Q: What does r2SCAN+rVV10 give for tetragonal Ba3InS4Cl [I4/mcm]?
A: The unit cell volume is 1003 Å³ and the number of formula units Z is 4.

Q: What does HSE06+D3(BJ) give for trigonal TaZr2S6 [P-3m1]?
A: The unit-cell volume is 181.3 Å³, the number of formula units Z is 1 and the volume per atom is 20.14 Å³.

Q: What does r2SCAN+rVV10 give for monoclinic CsScSi2O5(OH)2 [P2_1]?
A: The unit cell volume (Z = 2) is 342.2 Å³ and the volume per atom is 13.16 Å³.

Task: estimate the SevenNet-l3i5 (machine-learned potential) result for ZnIrBr6 [R-3].
Answer: unit cell volume (hexagonal axes) 625.8 Å³, number of formula units Z 3 and volume per atom 26.08 Å³